Mo2Ga5 in P4/mbm, no. 127; DFT-PBE; unit cell volume: 228.3 Å³; number of formula units Z: 2
Pb2CdI6 in P-31m; HSE06+D3; cell volume V (9 atoms): 346.9 Å³
Cd3AsI3 in Pnma, no. 62; r²SCAN+rVV10; conventional cell volume: 941.9 Å³; number of atoms in the cell: 28; volume per atom: 33.64 Å³
Pd8GaTe2 in P-1, no. 2; DFT (r2SCAN); unit cell volume (11 atoms): 183.1 Å³
Ba3MgSn3 in Cmcm; DFT (r2SCAN); unit cell volume (28 atoms): 1049 Å³
Ti6CO2 in P-31m, no. 162; PET-MAD-S 1.6 (machine-learned potential); unit cell volume: 110.9 Å³; number of atoms in the cell: 9
vanadium ferrite in Pmma, no. 51; DFT (r2SCAN); unit cell volume: 148.4 Å³; number of atoms in the cell: 14; volume per atom: 10.60 Å³
Mg8Rh2Au in C2/m, no. 12; MACE-MPA-0 (machine-learned potential); volume of the conventional unit cell (22 atoms): 407.8 Å³
Mg6SeS5 in Pm, no. 6; hybrid DFT (HSE06); volume of the conventional unit cell (Z = 1): 278.5 Å³; volume per atom: 23.21 Å³
Sr2ZrRuO6 in P4/mcc, no. 124; DFT-PBE; unit cell volume: 266.7 Å³; number of formula units Z: 2
NaCu2O2 in C2/m, no. 12; r²SCAN+U; volume of the conventional unit cell (20 atoms): 233.6 Å³
Mn3Cr2Si3O12 in Ia-3d; r²SCAN+U; unit cell volume: 1635 Å³; number of atoms in the cell: 160
MgIn3 in Pm-3m, no. 221; DFT (r2SCAN); cell volume V (4 atoms): 97.16 Å³
IrRuO4 in P21/c; DFT-PBEsol; unit cell volume: 113.6 Å³; number of formula units Z: 2
Ru5Ni in P-6m2; r²SCAN-L; unit cell volume (Z = 1): 80.21 Å³
ordered Sc3Hf0.5Zr0.5 in Pmm2, no. 25; DFT (r2SCAN); conventional cell volume (8 atoms): 192.6 Å³
Sn3SeS2 in P2_1/c, no. 14; DFT (r2SCAN); unit cell volume (24 atoms): 636.7 Å³
tetragonal ZrOS in P4/nmm; DFT-PBEsol; unit cell volume (Z = 2): 80.63 Å³
ordered HgSe0.5Te0.5 in P-4m2, no. 115; DFT-PBE; cell volume (4 atoms): 135.4 Å³; volume per atom: 33.85 Å³
Ca6Pd5Ag in Cmmm, no. 65; SevenNet-0 (machine-learned potential); conventional cell volume (24 atoms): 543.9 Å³
zinc-blende ZnTe; PBEsol+D3(BJ); unit cell volume (8 atoms): 215.8 Å³
Ag16Hg7AlRuSi7O32 in Cmm2, no. 35; DFT (r2SCAN); volume of the unit cell: 1827 Å³; number of atoms in the cell: 128
Ti2ZnGe3 in Amm2, no. 38; PET-OMat-S (machine-learned potential); cell volume: 192.5 Å³; number of atoms in the cell: 12
fcc elemental tantalum; WC; cell volume V (4 atoms): 73.16 Å³